Cs2SrP2O7 [C2/c] | DFT (r2SCAN) (remark: without LO-TO splitting) | highest-frequency Γ mode without LO–TO splitting: 1120 cm-1